Calculated properties

compound  space group  case  method  remark  result  measured
InSbSe4  P2/m  -  r²SCAN+rVV10  -  wavelength (dip in reflectance) 610 nm; reflectance (dip in reflectance) 27 %  -
CoPt4  I4/mmm  -  r²SCAN  -  states at the Fermi level 1.04 per eV per atom  -
amorphous Al0.42Si0.36Hf0.22OxNy (N/(N+O) = 0.21)  -  -  r²SCAN+rVV10  a learned potential made the glass; this method failed its lab check; its conductivities tend to be low  Allen-Feldman thermal conductivity (100 K) 0.379 W/(m K); Allen-Feldman thermal conductivity (150 K) 0.569 W/(m K); Allen-Feldman thermal conductivity (200 K) 0.714 W/(m K); Allen-Feldman thermal conductivity (250 K) 0.822 W/(m K); Allen-Feldman thermal conductivity (400 K) 1.01 W/(m K); Allen-Feldman thermal conductivity (500 K) 1.08 W/(m K)  -
alpha-beryllium sulphate  -  -  r²SCAN  -  cohesive energy 5.00 eV per atom  -
orthorhombic Ag1 O13 Sb5  Cmcm  -  r²SCAN  -  isochoric specific heat at 298 K 0.377 J/(g K)  -
tetragonal Ca2 N1 Sn1 Sr1  P4/mmm  -  r²SCAN+rVV10  -  calculated band gap with spin-orbit coupling 0.00 eV  -
Cmcm ScSi(001) on a P63mc AlN(10-10) substrate  -  -  r²SCAN+rVV10  -  shortest distance across 1.80 Å; interface dipole 0.366 eV  -
amorphous Zr0.62Hf0.38OxNy (N/(N+O) = 0.38)  -  -  r²SCAN+rVV10  a learned potential made the glass  electronic dielectric constant 5.89; static dielectric constant 30.0  -
β-TaNO  P21/c  -  CAM-B3LYP  -  calculated widest gap near the Fermi level 6.129 eV; calculated gap between filled and empty levels 6.129 eV  band gap 2.5 eV (approximate value)
Cr2ZrSe4  C2/m  -  r²SCAN  -  net magnetic moment 1.08 μB/atom  -
monoclinic Ca1 Cl1 H1 S1  C2/m  -  r²SCAN+rVV10  -  energy above hull 51 meV/atom; cohesive energy 3.92 eV/atom; density 1.96 g/cm³  -
hcp holmium  -  -  r²SCANh  4f moments left out  net magnetic moment 0.69 μB/atom  saturation moment per atom 10.34 μB (magnetization)
tetragonal N2 Ni1 Sr2  I4/mmm  300 K  r²SCAN  -  median free path (heat carriers) 28 nm; median speed (heat carriers) 2.4 km/s; median lifetime (heat carriers) 11 ps  -
AlB2-type vanadium diboride  -  substitutional tungsten on the vanadium site, 1 out of 8  r²SCAN+SOC  -  density of states within about 0.4 eV of the Fermi level 0.371 states/eV per atom  -
orthorhombic Al1 As3 Ba3  Cmce  -  r²SCAN+rVV10  -  vibrational free energy (50 K) 23 meV/atom; vibrational free energy (100 K) 16 meV/atom; vibrational free energy (200 K) -11 meV/atom; vibrational free energy (298 K) -49 meV/atom; vibrational free energy (600 K) -209 meV/atom; vibrational free energy (1000 K) -481 meV/atom  -
rosiaite-type calcium metaantimonate  -  oxygen interstitial  r²SCAN with HSE06 band edges  -  transition level above valence band (+2/+1) 0.57 eV; transition level below conduction band (+2/+1) 4.21 eV; transition level above valence band (+1/0) 1.66 eV; transition level below conduction band (+1/0) 3.13 eV; transition level above valence band (0/-2) 3.84 eV; transition level below conduction band (0/-2) 0.94 eV  -
triclinic B2 Fe1 Ge1 O6  P-1  -  r²SCAN+U  -  formation energy -2.23 eV/atom  -
C24H15F6O8PSe8  P-1  -  rVV10  -  formation energy -0.43 eV/atom  -
La2Ni3 on 4H-SiC(000-1)  -  -  r²SCAN with HSE06 band edges  this method failed its lab check  electron barrier 1.20 eV; hole barrier 1.93 eV  -
F-43m ZnS(110)/F-43m BN(110) heterointerface  -  -  r²SCAN+rVV10 with HSE06 band edges  -  valence offset (film less substrate) 0.862 eV; conduction offset (film less substrate) -1.53 eV  -
tetragonal As1 Ca2 Mg1 N1  P4/mmm  -  r²SCAN  -  quadrupole coupling size (Mg) 28.4 MHz; highest NQR line (Mg) 8.51 MHz; field gradient Vzz (As) -11.3 ×10²¹ V/m²; field gradient's asymmetry (As) 0.00; quadrupole coupling size (As) 85.1 MHz; highest NQR line (As) 42.5 MHz  -
monoclinic Fe2 Ni5 Rh5  C2/m  -  r²SCAN  -  resistivity times mean free path along worst axis 14.2 ×10⁻¹⁶ Ω m²; spin polarisation of current 42 %  -
hexagonal Nb3 O6 Yb1  P6322  -  r²SCAN  -  volume 12.8 Å³/atom  -
orthorhombic Ag4 Au3  Immm  -  r²SCAN  -  lattice constant a 2.904 Å; lattice constant b 4.125 Å; lattice constant c 20.33 Å; density 13.94 g/cm³; mean distance to the nearest neighbour 2.896 Å; shortest distance from Ag to its first shell of neighbours 2.890 Å  -